- Cs2U3Si2O13 in R-3m: r²SCAN (remark: the magnetic order is undecided) net magnetic moment μ 0.10 μB per atom
- hexagonal Sc₃ZnB₄ in P6̄m2: r²SCAN net magnetic moment μ 0.00 μB per atom
- tetragonal TlAlS₂ in I4̄m2: r2SCAN+rVV10 net magnetic moment μ 0.00 μB per atom
- orthorhombic CsPbAsO₄ in Pnma: HSEsol net magnetic moment μ 0.00 μB per atom
- cubic Y₄PtTe₃ in Pm3̄m: GGA-PBEsol net magnetic moment μ 0.00 μB per atom
- cubic ThIr₃B in Pm3̄m: r²SCAN net magnetic moment μ 0.00 μB per atom
- rhombohedral TlAsF₆ (thallium hexafluoroarsenate) in R3̄: r²SCAN net magnetic moment μ 0.00 μB per atom
- rhombohedral KMgFeH₇ in R3: GGA-PBE net magnetic moment μ 0.00 μB per atom
- monoclinic SrCuCoF₇ in C2/c: r²SCAN net magnetic moment μ 0.00 μB per atom
- Hf2Ti3Os in P3112: r²SCAN net magnetic moment μ 0.00 μB per atom
- RbSn2Br5 in I4/mcm: r2SCAN+rVV10 net magnetic moment μ 0.00 μB per atom
- tetragonal Rb₂SnTe₅ in I4/mcm: r2SCAN+rVV10 net magnetic moment μ 0.00 μB per atom
- orthorhombic Pa₂VN₃ in Immm: r²SCAN net magnetic moment μ 0.00 μB per atom
- Cu2HgS3 in Imm2: r²SCAN net magnetic moment μ 0.00 μB per atom
- tetragonal Pd₅PbTe₂ in I4/mmm: r²SCAN net magnetic moment μ 0.00 μB per atom
- rhombohedral AcMoO₃ in R3̄c: r²SCAN net magnetic moment μ 0.00 μB per atom